DFT results

Compound & Space group & Method & Result \\
\hline
Sr3GeO & Pnma & PET-OMAD-S (machine-learned potential) & cell volume 500.6 Å³; number of formula units Z 4 \\
InScSe3 & P63/mmc & DFT (PBE) & cell volume 273.3 Å³; number of atoms in the cell 10 \\
La3Co7C2 & R-3m & r2SCAN meta-GGA & cell volume (hexagonal axes, 36 atoms) 487.4 Å³ \\
tetragonal magnesium copper gallium selenide Mg₂CuGaSe₄ & I-42m & r2SCAN meta-GGA & cell volume (16 atoms) 383.7 Å³ \\